First-principles data

BaMgFe4O8 in P-31m by DFT-HSE06 => unit cell volume (Z = 1) 176.4 Å³
Ni22Ge7Se4 in Amm2 by r2SCAN+rVV10 => unit-cell volume 874.5 Å³, number of atoms in the cell 66
Nb in Im-3m by DFT (LDA) => volume of the unit cell (2 atoms) 34.50 Å³
La6Pb3O2 in I4/mmm by DFT (LDA) => conventional cell volume (Z = 2) 612.0 Å³
Tl5BrCl4 in R-3m by r2SCAN+rVV10 => cell volume (hexagonal axes, 30 atoms) 986.7 Å³, volume per atom 32.89 Å³
PbGeP2 in I-42d by DFT-PBEsol => cell volume 366.9 Å³, number of atoms in the cell 16, volume per atom 22.93 Å³
Ge3Si in P3m1 by DFT-HSE06 => unit cell volume 88.52 Å³, number of atoms in the cell 4, volume per atom 22.13 Å³
Ce(TeO3)2 in P21/c by DFT-r2SCAN => volume of the conventional unit cell (Z = 4) 556.9 Å³
fluorite-type LaH2 by DFT-PBEsol => unit cell volume 174.8 Å³, number of formula units Z 4, volume per atom 14.57 Å³
V6CN in C2/c by DFT-r2SCAN => cell volume 367.4 Å³, number of atoms in the cell 32, volume per atom 11.48 Å³
clinohedrite (CaZnSiO4·H2O) by r2SCAN+rVV10 => volume of the unit cell 422.0 Å³, number of formula units Z 4
Au4InPbSb2 in Fmmm by DFT-r2SCAN => conventional cell volume (Z = 4) 757.5 Å³